{"compound": "Lu4O12Zr3", "space_group": "P-1, No. 2", "method": "DFT-r2SCAN", "weighted surface energy γ̄ (Wulff shape) [J/m²]": 1.109, "Wulff area fraction of the main facet family [%]": 27, "flatness of the equilibrium crystal shape": 1.1, "elongation of the Wulff shape": 1.07, "sphericity of the Wulff shape": 0.86, "ΔEf (5 nm particle) [eV atom⁻¹]": -3.697}
{"compound": "BGaTa4", "space_group": "Cmcm, No. 63", "method": "DFT-r2SCAN", "weighted surface energy γ̄ (Wulff shape) [J/m²]": 2.40, "Wulff area fraction of the main facet family [%]": 33, "flatness of the equilibrium crystal shape": 1.159, "elongation of the Wulff shape": 1.08, "sphericity of the Wulff shape": 0.93, "ΔEf (5 nm particle) [eV atom⁻¹]": -0.047}
{"compound": "Ca3O6Te", "space_group": "R-3, No. 148", "method": "DFT-r2SCAN", "weighted surface energy γ̄ (Wulff shape) [J/m²]": 1.17, "Wulff area fraction of the main facet family [%]": 32, "flatness of the equilibrium crystal shape": 1.02, "elongation of the Wulff shape": 1, "sphericity of the Wulff shape": 0.95, "ΔEf (5 nm particle) [eV atom⁻¹]": -2.490}
{"compound": "Sb8Te9", "space_group": "R-3m", "method": "rev-vdW-DF2", "weighted surface energy γ̄ (Wulff shape) [J/m²]": 0.32, "Wulff area fraction of the main facet family [%]": 48, "flatness of the equilibrium crystal shape": 2.21, "elongation of the Wulff shape": 1, "sphericity of the Wulff shape": 0.82, "ΔEf (5 nm particle) [eV atom⁻¹]": -0.007}
{"compound": "CaHgO2", "space_group": "R-3m, No. 166", "method": "DFT-r2SCAN", "weighted surface energy γ̄ (Wulff shape) [J/m²]": 0.48, "Wulff area fraction of the main facet family [%]": 100, "flatness of the equilibrium crystal shape": 1, "elongation of the Wulff shape": 2.14, "ΔEf (5 nm particle) [eV atom⁻¹]": -1.837}
{"compound": "CsMoSb5Sn6V8", "space_group": "Cmmm, No. 65", "method": "r2SCAN+rVV10", "weighted surface energy γ̄ (Wulff shape) [J/m²]": 0.65, "Wulff area fraction of the main facet family [%]": 68}
{"compound": "CsN21O6Ti24", "space_group": "Cm, No. 8", "system": "face: (1 3 6)", "method": "DFT-r2SCAN", "weighted surface energy γ̄ (Wulff shape) [J/m²]": 0.65, "Wulff area fraction of the main facet family [%]": 67, "flatness of the equilibrium crystal shape": 3.98, "elongation of the Wulff shape": 1.36, "sphericity of the Wulff shape": 0.60, "ΔEf (5 nm particle) [eV atom⁻¹]": -2.074}